When SbPoCl (P63mc) is calculated with r2SCAN+rVV10, the E_hull is 0.0 meV per atom, the cohesive energy E_c is 2.70 eV atom⁻¹, the mass per unit volume is 6.38 g/cm³ and the SOC-corrected formation energy is -0.473 eV atom⁻¹.
We ran r²SCAN on CuBeP (#129) and found that its E_hull is 15 meV per atom, its cohesive energy E_c is 3.92 eV atom⁻¹ and its mass per unit volume is 4.60 g/cm³.
We ran r²SCAN on Ag2V2O7 (#43) and found that its E_hull is 63 meV per atom, its cohesive energy E_c is 4.80 eV atom⁻¹ and its mass per unit volume is 4.52 g/cm³.
We ran r²SCAN on CaTaNbO6 (#163) and found that its E_hull is 47 meV per atom, its cohesive energy E_c is 6.89 eV atom⁻¹, its mass per unit volume is 5.70 g/cm³ and its SOC-corrected formation energy is -3.161 eV atom⁻¹.
When CsLu2CuS4 (#63) is calculated with r²SCAN, the E_hull is 26 meV per atom, the cohesive energy E_c is 4.96 eV atom⁻¹ and the mass per unit volume is 6.02 g/cm³.
We ran r2SCAN+U+rVV10 on NiUCl6 (#12) and found that its E_hull is 79 meV per atom, its mass per unit volume is 4.19 g/cm³ and its SOC-corrected formation energy is -1.634 eV atom⁻¹.
When Cu2ScInO4 (P-3m1) is calculated with r²SCAN, the E_hull is 19 meV per atom, the cohesive energy E_c is 5.15 eV atom⁻¹ and the mass per unit volume is 5.52 g/cm³.
We ran r²SCAN on Na4ScNp3S8 (#166) and found that its E_hull is 14 meV per atom, its cohesive energy E_c is 4.75 eV atom⁻¹, its mass per unit volume is 4.96 g/cm³ and its SOC-corrected formation energy is -1.899 eV atom⁻¹.